{"compound": "SrCu5", "space_group": "F-43m", "method": "mBEEF", "unit cell volume [Å³]": 371.8, "number of formula units Z": 4}
{"compound": "In₂AlAs₃", "space_group": "No. 156", "method": "LDA", "cell volume V (6 atoms) [Å³]": 154.4}
{"compound": "ZrW₂S₅Se", "space_group": "No. 8", "method": "rVV10", "unit cell volume (Z = 2) [Å³]": 373.0, "volume per atom [Å³]": 20.72}
{"compound": "wurtzite InAs", "space_group": "P63mc", "method": "WC", "volume of the unit cell [Å³]": 112.4, "number of formula units Z": 2, "volume per atom [Å³]": 28.09}
{"compound": "zinc thioaluminate (ZnAl₂S₄)", "space_group": "No. 111", "method": "PBEsol", "cell volume [Å³]": 140.9, "number of atoms in the cell": 7}
{"compound": "Cs₂H₂FI₃", "space_group": "No. 42", "method": "rSCAN", "volume of the conventional unit cell [Å³]": 1282, "number of atoms in the cell": 32}
{"compound": "LaPtAu2", "space_group": "I4/mmm", "method": "r2SCAN", "volume of the conventional unit cell (Z = 2) [Å³]": 166.1}
{"compound": "Pu2C3-type lanthanum sesquicarbide", "method": "r2SCAN", "unit cell volume [Å³]": 688.1, "number of formula units Z": 8}
{"compound": "Y₁₁Mg₉Pt₄", "space_group": "No. 65", "method": "r2SCAN", "conventional cell volume [Å³]": 1216, "number of formula units Z": 2}
{"compound": "LiBi", "space_group": "P4/mmm", "method": "PET-OMAD-S (machine-learned potential)", "volume of the unit cell [Å³]": 46.18, "number of atoms in the cell": 2, "volume per atom [Å³]": 23.09}
{"compound": "SnMoS₄", "space_group": "No. 187", "method": "MACE-MPA-0+D3(BJ) (machine-learned potential)", "volume of the unit cell [Å³]": 116.7, "number of formula units Z": 1, "volume per atom [Å³]": 19.45}
{"compound": "CaMg₂Bi₂", "space_group": "No. 164", "method": "PBE+D3(BJ)", "unit cell volume (Z = 1) [Å³]": 148.1}
{"compound": "In₃Al₃SbP₃As₂", "space_group": "No. 8", "method": "PBE", "cell volume V [Å³]": 626.1, "number of atoms in the cell": 24}
{"compound": "PdIn", "space_group": "R-3m", "method": "SevenNet-0 (machine-learned potential)", "cell volume V (hexagonal axes) [Å³]": 113.2, "number of atoms in the cell": 6}
{"compound": "tetragonal thallium monoselenide", "method": "AM05", "unit cell volume [Å³]": 455.5, "number of atoms in the cell": 16}
{"compound": "tetraphosphorus nonaoxide (P₄O₉)", "space_group": "No. 167", "method": "r²SCAN+rVV10", "unit cell volume (hexagonal axes) [Å³]": 1914, "number of atoms in the cell": 156, "volume per atom [Å³]": 12.27}
{"compound": "ScRu₆P₄", "space_group": "No. 187", "method": "PBEsol", "volume of the conventional unit cell [Å³]": 147.8, "number of atoms in the cell": 11}
{"compound": "LaY₃Si₄", "space_group": "No. 8", "method": "r2SCAN", "unit-cell volume (32 atoms) [Å³]": 730.4, "volume per atom [Å³]": 22.83}
{"compound": "CuCd₂As₂O₈", "space_group": "No. 2", "method": "r²SCAN+D3(BJ)", "cell volume V [Å³]": 174.0, "number of atoms in the cell": 13}
{"compound": "Rb2MgO2", "space_group": "Ibam", "method": "r²SCAN+rVV10", "unit cell volume (20 atoms) [Å³]": 371.4}
{"compound": "NaLiH₄O₂BrI", "space_group": "No. 6", "method": "r²SCAN+D3(BJ)", "unit cell volume (10 atoms) [Å³]": 153.5}
{"compound": "Cu₂NiO₃", "space_group": "No. 2", "method": "r²SCAN+U+rVV10", "cell volume [Å³]": 463.7, "number of formula units Z": 8}
{"compound": "Cu₃CaTe₄", "space_group": "No. 215", "method": "r2SCAN", "unit cell volume [Å³]": 209.5, "number of atoms in the cell": 8}
{"compound": "pyrite-type iridium oxide", "method": "MACE-MPA-0 (machine-learned potential)", "unit-cell volume (12 atoms) [Å³]": 122.1}
{"compound": "InSnSb", "space_group": "No. 156", "method": "OFR2", "volume of the conventional unit cell (Z = 1) [Å³]": 85.28}
{"compound": "C₄H₁₈Cl₄MnN₈O₄", "space_group": "No. 14", "method": "r²SCAN+rVV10", "volume of the unit cell [Å³]": 792.5, "number of atoms in the cell": 78}
{"compound": "LiFeF₄", "space_group": "No. 36", "method": "r²SCAN+U", "unit-cell volume (24 atoms) [Å³]": 284.4}
{"compound": "ErNb₆Sn₅", "space_group": "No. 166", "method": "r2SCAN", "cell volume V (hexagonal axes, 72 atoms) [Å³]": 1500}
{"compound": "Ru2Si3", "space_group": "Pbcn", "method": "PET-OMat (a learned potential that was trained on PBE), at its own relaxed structure and not DFT's", "cell volume [Å³]": 559.2, "number of atoms in the cell": 40}
{"compound": "HfAu₄Hg", "space_group": "No. 12", "method": "AM05", "unit cell volume [Å³]": 217.9, "number of formula units Z": 2}
{"compound": "InAl₂BSb₄", "space_group": "No. 115", "method": "PET-OMat-S (machine-learned potential)", "conventional cell volume [Å³]": 227.6, "number of formula units Z": 1}
{"compound": "Mg3SnSe2Te2", "space_group": "Pmmm", "method": "PBEsol", "cell volume [Å³]": 198.3, "number of atoms in the cell": 8}